Calculated properties

| Crystal | Symmetry | Theory | Remark | Result |
|---|---|---|---|---|
| stillwellite-type BaBPO5 | - | r²SCAN | signs depend on the cell's orientation | linear electrooptic coefficient r11 (ionic term) 0.31 pm/V; linear electrooptic coefficient r41 (ionic term) 0.28 pm/V |
| Ba1 Pt1 Pu1 S3 | Cmcm | r²SCAN | - | energy above the convex hull 72 meV/atom; cohesion energy 5.06 eV/atom; calculated density 7.96 g/cm^3; DFT+SOC formation energy -1.730 eV/atom |